Computed values

Compound & Space group & Method & Distance to the next valence band of its spin [eV] \\
\hline
Na$_5$MoO$_5$ & C2/m & r²SCAN+U & 1.25 \\